Q: What does r²SCAN give for MoWSi [No. 216]?
A: The softest optical mode frequency at q = 0 (negative if unstable) is 193.6 cm^-1.

Task: estimate the r²SCAN result for beta-Sn [No. 141] (at 3 GPa).
Answer: softest optical mode frequency at q = 0 (negative if unstable) 50.47 cm^-1

Task: estimate the LDA result for ScPd2Al [Fm-3m] (on the lattice of ScPd2Sn).
Answer: softest optical mode frequency at q = 0 (negative if unstable) 68.79 cm^-1

Task: estimate the GGA-PBEsol result for CuLi$_{2}$Sb [No. 216].
Answer: softest optical mode frequency at q = 0 (negative if unstable) 130.9 cm^-1, lattice thermal conductivity (κ$_{xx}$ + κ$_{yy}$ + κ$_{zz}$)/3 at 300 K 4.442 W m⁻¹ K⁻¹ and average lattice thermal conductivity of the isotopically pure crystal at 300 K 4.478 W m⁻¹ K⁻¹

Task: estimate the GGA-PBEsol result for Sn$_{2}$PdAg [No. 164].
Answer: softest optical mode frequency at q = 0 (negative if unstable) 91.82 cm^-1, ab-plane electron-phonon resistivity at 300 K 10.11 uOhm cm, c-axis ρ$_{e}$-ph at 300 K 16.54 uOhm cm, EPC constant λ 0.447 and electron mean free path at 300 K 9.767 nm

Q: What does GGA-PBE give for In$_{2}$PAs [No. 115] (-1% biaxial strain in the (110) plane)?
A: The softest optical mode frequency at q = 0 (negative if unstable) is 55.83 cm^-1.

Task: estimate the GGA-PBE result for GaAlCu$_{2}$O$_{4}$ [No. 164].
Answer: softest optical mode frequency at q = 0 (negative if unstable) 60.99 cm^-1 and direction-averaged optical dielectric constant 5.642

Q: What does GGA-PBEsol give for SiO2 [Cc] (at 6 GPa)?
A: The softest optical mode frequency at q = 0 (negative if unstable) is 51.32 cm^-1.

Q: What does GGA-PBE give for Cu2InGaO4 [Pmma]?
A: The softest optical mode frequency at q = 0 (negative if unstable) is 41.33 cm^-1.

Task: estimate the GGA-PBE result for InBP$_{2}$ [No. 166].
Answer: softest optical mode frequency at q = 0 (negative if unstable) -27.34 cm^-1

Q: What does MACE-MPA-0 (machine-learned potential) give for GaCuTi$_{2}$ [No. 139]?
A: The softest optical mode frequency at q = 0 (negative if unstable) is 129.3 cm^-1.

Q: What does PET-OMAD-S (machine-learned potential) give for CsCl-type RuSi [Pm-3m] (+0.75% uniaxial strain along [110])?
A: The softest optical mode frequency at q = 0 (negative if unstable) is 225.4 cm^-1.